Formula	System	lab value	Theory	Remark	Result
La₃In on top of SiGe(110)	-	-	r²SCAN with HSE06 band edges	this method failed its lab check	n-type SBH 0.67 eV; p-type SBH 0.36 eV
I4/mmm TiGa3(001) on P63mc InN(11-20)	-	-	r²SCAN+rVV10 with HSE06 band edges	this method failed a lab check: a barrier's change between two metals on one substrate	n-type SBH -0.85 eV; p-type SBH 1.53 eV
Pt on top of Si(001)	-	Pt on Si: Schottky barrier for electrons 0.87 eV (n-type, approximate), Schottky barrier for holes 0.25 eV (p-type; thin platinum silicide layer forms at interface)	r²SCAN with HSE06 band edges	-	n-type SBH 0.66 eV; p-type SBH 0.46 eV
P6/mmm ZrB2(11-20) on P63mc GaN(11-20), fit 3	-	-	r²SCAN+rVV10 with HSE06 band edges	this method failed a lab check: a barrier's change between two metals on one substrate	n-type SBH 0.590 eV; p-type SBH 2.61 eV
a-AlLuO₃ on a Si substrate	-	the interface of Si with LuAlO3 (hexagonal): conduction band offset 2 eV (LuAlO3's edge is the higher, film, internal photoemission)	r²SCAN with hybrid band edges	a learned potential made the glass; this method failed its lab check	conduction-band offset ΔEc (AlLuO₃ relative to Si) 1.73 eV; valence-band offset ΔEv (hole barrier) 3.55 eV
Ta₂C on top of 4H-SiC(0001)	-	-	r²SCAN with HSE06 band edges	this method failed its lab check	n-type SBH 0.11 eV; p-type SBH 3.02 eV
NbIr₃ on top of 6H-SiC(0001)	-	-	r²SCAN with HSE06 band edges	this method failed its lab check	n-type SBH 1.90 eV; p-type SBH 1.01 eV
VCoSi on top of CdSe(101̄0)	-	-	r²SCAN with HSE06 band edges	this method failed its lab check	n-type SBH -0.04 eV; p-type SBH 1.46 eV
P63/mmc Hf(0001) on R-3m Al4C3(0001)	-	-	r²SCAN+rVV10 with HSE06 band edges	this method failed a lab check: a barrier's change between two metals on one substrate	n-type SBH 1.12 eV; p-type SBH 1.02 eV
NbSn2 on ZnO(0001)	-	-	r²SCAN with HSE06 band edges	this method failed its lab check	n-type SBH -0.62 eV; p-type SBH 3.12 eV
Lu₅Si₃ on top of Si(001), with Se segregation	-	-	r²SCAN with HSE06 band edges	this method failed its lab check	n-type SBH 0.21 eV; p-type SBH 0.91 eV
I4/mmm Gd2BiO2(101) on Pmc21 AlGaN2(100) [wurtzite (11-20)]	-	-	r²SCAN+rVV10 with HSE06 band edges	this method failed a lab check: a barrier's change between two metals on one substrate; 4f levels left out	n-type SBH 1.21 eV; p-type SBH 3.18 eV
N substituting for As at the Al(001)/GaAs(001) interface, As-terminated	1.56 x 10^14 cm^-2	-	r²SCAN	an idealized interface; this method failed its lab check on Si and Ge	n-type Schottky barrier ΦBn 0.34 eV; hole barrier height 0.62 eV
α-Ta(100) deposited on hexagonal GaN(101̄0)	-	-	r²SCAN+rVV10 with HSE06 band edges	this method failed a lab check: a barrier's change between two metals on one substrate	n-type SBH 0.643 eV; p-type SBH 2.56 eV
Pm-3m SmRh(100) on Fm-3m KBr(100)	-	-	r²SCAN+rVV10 with HSE06 band edges	this method failed a lab check: a barrier's change between two metals on one substrate; 4f levels left out	n-type SBH 1.37 eV; p-type SBH 4.14 eV